DFT results

[HSE06+D3] SbC2N2F5 in Cmcm: magnetic moment = 0.00 μB/formula unit
[r2SCAN] Cr1 Fe1 O4 Sr1 in Cmc21: magnetic moment = 0.00 μB/formula unit